Within r2SCAN+rVV10 with HSE06 band edges, Pm-3m BaZrO3(110) on F-43m TiCoSb(110) is found to have a band offset VBM(BaZrO3) − VBM(TiCoSb) of -3.39 eV and a band offset CBM(BaZrO3) − CBM(TiCoSb) of -0.108 eV. Within r2SCAN+rVV10 with HSE06 band edges, P-4m2 AlGaAs2(100) [zincblende (110)] on R-3m NaInS2(10-14) is found to have a band offset VBM(AlGaAs2) − VBM(NaInS2) of 2.34 eV and a band offset CBM(AlGaAs2) − CBM(NaInS2) of 1.29 eV. Within r2SCAN+rVV10 with HSE06 band edges, tetragonal InGaSb2(100) [zincblende (110)] on top of cubic CdTe(110) is found to have a band offset VBM(InGaSb2) − VBM(CdTe) of 0.761 eV and a band offset CBM(InGaSb2) − CBM(CdTe) of -0.418 eV. Within r2SCAN+rVV10 with HSE06 band edges, cubic InSb(111)A on top of rhombohedral MgB9N(0001) is found to have a band offset VBM(InSb) − VBM(MgB9N) of 0.686 eV and a band offset CBM(InSb) − CBM(MgB9N) of -1.58 eV. Within r2SCAN+rVV10 with HSE06 band edges, P63mc CdS(11-20) on P3221 CaIr2P2(10-10) is found to have a band offset VBM(CdS) − VBM(CaIr2P2) of -1.43 eV and a band offset CBM(CdS) − CBM(CaIr2P2) of 0.09 eV. Within r2SCAN+rVV10 with HSE06 band edges, tetragonal AgGaSe2(101) on top of cubic RuSe2(100) is found to have a band offset VBM(AgGaSe2) − VBM(RuSe2) of 0.49 eV and a band offset CBM(AgGaSe2) − CBM(RuSe2) of 0.65 eV. orthorhombic FeAs2(010) on top of cubic Cu2O(111) was studied in r2SCAN+rVV10 with HSE06 band edges, where its band offset VBM(FeAs2) − VBM(Cu2O) equals 0.196 eV and its band offset CBM(FeAs2) − CBM(Cu2O) equals -0.433 eV. Within r2SCAN+rVV10 with HSE06 band edges, rhombohedral Ga2O3(01-12) on top of monoclinic BiVO4(010) is found to have a band offset VBM(Ga2O3) − VBM(BiVO4) of -0.886 eV and a band offset CBM(Ga2O3) − CBM(BiVO4) of 0.609 eV.